Calculated properties

orthorhombic AlBa3P3 (space group Cmce, #64) | AMSET without the carriers' screening of phonons (r2SCAN's bands fitted to HSE06's, with spin-orbit coupling) | mobility of electrons at 600 K by AMSET 7 cm²/(V s) | peak power factor with electrons at 600 K by AMSET 2.8 μW/(cm K²) | Seebeck coefficient with 10¹⁹ electrons per cm³ at 600 K by AMSET -350 μV/K | peak figure of merit with electrons at 600 K for an assumed lattice 0.15 | mobility of electrons at 600 K by AMSET along the second-best axis 5 cm²/(V s) | rate at which polar phonons scatter electrons in the pure crystal at 600 K 308.1 per ps
Ga0.8125In0.1875N/GaN heterostructure, pseudomorphic on ZnO(0001) | HSE06 + spin-orbit coupling | electron barrier from the first layer into the second 0.464 eV | theoretical first layer's gap 2.402 eV | theoretical second layer's gap 3.036 eV